First-principles data

Task: estimate the r²SCAN result for strontium zinc silicide (Sr2Zn5Si) (Cmcm).
Answer: electrons per atom (filled shells, Zn 3d) 10, band centre from the Fermi level (filled shells, Zn 3d) -7.35 eV, electrons per atom (filled shells, Si 3p) 4.1 and band centre from the Fermi level (filled shells, Si 3p) -1.90 eV

Task: estimate the r²SCAN result for bismuth scandium tungsten oxide (BiScWO6) (P-31c).
Answer: electrons per atom (filled shells, Bi 6s) 1.8, band centre from the valence band top (filled shells, Bi 6s) -8.71 eV, electrons per atom (filled shells, Bi 6p) 1.1, band centre from the valence band top (filled shells, Bi 6p) -4.81 eV, electrons per atom (filled shells, Sc 3d) 1.2 and band centre from the valence band top (filled shells, Sc 3d) -3.79 eV

Q: What does r2SCAN+U give for thallium calcium plutonium oxide (Tl4CaPu3O12) (Im-3m)?
A: The electrons per atom (filled shells, Tl 6s) is 1.8, the band centre from the valence band top (filled shells, Tl 6s) is -2.92 eV, the electrons per atom (filled shells, Tl 6p) is 0.5, the band centre from the valence band top (filled shells, Tl 6p) is -3.10 eV, the electrons per atom (filled shells, Pu 6d) is 1.7 and the band centre from the valence band top (filled shells, Pu 6d) is -4.16 eV.

Task: estimate the r2SCAN+rVV10 result for the Ag2SO4(011)/CuGaSe2(110) interface.
Answer: work of separation 0.919 J/m², shortest distance across 1.94 Å and interface dipole -0.289 eV

Q: What does r²SCAN give for strontium copper oxide (SrCu7O12) (Im-3)?
A: The states at the Fermi level is 0.40 per eV per atom.

Q: What does HSE give for thallium silver strontium fluoride (TlAg2SrF8) (P2/m)?
A: The calculated band gap is 0.23 eV.

Task: estimate the HSE result for a SnS(100)/SnO2(110) stack (remark: this method missed its lab check).
Answer: valence offset (film less substrate) 2.64 eV and conduction offset (film less substrate) 1.00 eV

Task: estimate the GGA-PBEsol result for Ti6Cr7 intermetallic (R-3m).
Answer: formation energy -0.03 eV/atom